DFT results

Crystal, Space group, Theory, Result
hexagonal Sn2Zn3PtNi, #194, r²SCAN, Drude plasma energy ħΩ_p 5.50 eV; square root of the mean-square Fermi velocity 8.71 ×10⁵ m/s; ρλ 14.5 ×10⁻¹⁶ Ω m²; minimum plasma frequency 4.44 eV; Drude plasma energy (maximum over directions) 5.96 eV; product of bulk resistivity and mean free path (ρ_0λ) along the optimal axis 12.4 ×10⁻¹⁶ Ω m²
hexagonal Sn4Ir6La, #187, r²SCAN, N(E_F) with SOC 0.41 per eV per atom